Calculated properties

With HSE06 + SOC, we obtain for electrons in Ba$_3$Sc$_2$O$_5$Se (P4/mmm, #123) a (S²σ/τ)_max at room temperature subject to abs(S) ≥ 100 μV/K of 3.6 ×10¹⁰ W/(m K² s).
Calculations on holes in LaY$_3$(BO$_3$)$_4$ (R32, #155) with r2SCAN + SOC yield a largest ratio of power factor to scattering time at room temperature of 5.0 ×10¹⁰ W/(m K² s), a largest ratio of power factor to scattering time at 600 K of 13 ×10¹⁰ W/(m K² s) and a largest ratio of power factor to scattering time at 900 K of 19 ×10¹⁰ W/(m K² s).
Calculations on holes in TeSe$_2$ (R$\bar{3}$m, #166) with HSE06 + SOC yield a largest ratio of power factor to scattering time at room temperature of 30 ×10¹⁰ W/(m K² s), a largest ratio of power factor to scattering time at 600 K of 60 ×10¹⁰ W/(m K² s) and a largest ratio of power factor to scattering time at 900 K of 96 ×10¹⁰ W/(m K² s).
Calculations on holes in ThPtSn (F-43m) with r2SCAN + SOC (remark: The undoped crystal's own electrons and holes change the coefficient by 10 μV/K or more up to 10¹⁸ per cm³ at 600 K and up to 10¹⁹ at 900 K, and the second set's often at heavier doping and lower temperature too. Those values hang on the gap, and on giving electrons and holes the same relaxation time. HSE06 gives these bands a gap of 0.95 eV) yield a largest ratio of power factor to scattering time at room temperature of 22 ×10¹⁰ W/(m K² s), a largest ratio of power factor to scattering time at 600 K of 56 ×10¹⁰ W/(m K² s) and a largest ratio of power factor to scattering time at 900 K of 82 ×10¹⁰ W/(m K² s).
Calculations on holes in Ag$_2$As$_3$ (C2/m, #12) with r2SCAN + SOC (remark: The undoped crystal's own electrons and holes change the coefficient by 10 μV/K or more up to 10¹⁹ per cm³ at 600 K and up to 10²⁰ at 900 K, and the second set's often at heavier doping and lower temperature too. Those values, of which some even have their sign reversed, hang on the gap, and on giving electrons and holes the same relaxation time. r2SCAN usually makes a gap too narrow. HSE06 gives these bands a gap of 0.75 eV) yield a largest ratio of power factor to scattering time at room temperature of 20 ×10¹⁰ W/(m K² s), a largest ratio of power factor to scattering time at 600 K of 43 ×10¹⁰ W/(m K² s) and a largest ratio of power factor to scattering time at 900 K of 58 ×10¹⁰ W/(m K² s).
With r2SCAN + SOC, we obtain for electrons in InB3O6 (C2) a largest ratio of power factor to scattering time at room temperature of 3.2 ×10¹⁰ W/(m K² s), a largest ratio of power factor to scattering time at 600 K of 8.8 ×10¹⁰ W/(m K² s) and a largest ratio of power factor to scattering time at 900 K of 16 ×10¹⁰ W/(m K² s).
With r2SCAN + SOC, we obtain for electrons in CaHfGeO$_5$ (C2/c, #15) a largest ratio of power factor to scattering time at room temperature of 2.8 ×10¹⁰ W/(m K² s), a largest ratio of power factor to scattering time at 600 K of 7.5 ×10¹⁰ W/(m K² s) and a largest ratio of power factor to scattering time at 900 K of 13 ×10¹⁰ W/(m K² s).
With HSE06 + SOC, we obtain for holes in HgGa$_4$As$_4$S (R3m, #160) a (S²σ/τ)_max at room temperature subject to abs(S) ≥ 100 μV/K of 3.0 ×10¹⁰ W/(m K² s).